{"formula": "tetragonal Pt2Si(101)/tetragonal ZrO2(001) interface", "xc": "r²SCAN+rVV10", "remark": "this method failed a lab check: work of separation", "interfacial work of separation [J/m^2]": 0.84}
{"formula": "rhombohedral YOF(0001)/tetragonal SmSF(001) interface", "xc": "r²SCAN+rVV10", "interfacial work of separation [J/m^2]": 0.49, "minimum distance across the interface d_min [Å]": 2.19, "interfacial dipole [eV]": -1.41}
{"formula": "Mo2CrPd8", "sg": "C2/m", "xc": "r²SCAN", "formation energy [eV per atom]": -0.08}
{"formula": "Zn4SeS3", "sg": "R3m", "xc": "r²SCAN", "formation energy [eV per atom]": -0.94}
{"formula": "NaGaS2", "sg": "I-42d", "xc": "r²SCAN", "E(VB) − E(VB−1) [eV]": 0.42}
{"formula": "RbKZnTe", "sg": "F-43m", "xc": "GGA-PBEsol", "incompressibility [GPa]": 16}
{"formula": "CaPdSi3", "sg": "I4mm", "xc": "r²SCAN", "R at λ = 450 nm [%]": 53, "R at λ = 550 nm [%]": 46, "R at λ = 633 nm [%]": 47, "R at λ = 650 nm [%]": 47}
{"formula": "P-6m2 MoP(10-10) on P6322 CaTa4O11(10-12)", "xc": "r²SCAN+rVV10 with HSE06 band edges", "remark": "this method failed a lab check: a barrier's change between two metals on one substrate", "n-type Schottky barrier height [eV]": 1.53, "p-type Schottky barrier height [eV]": 3.42}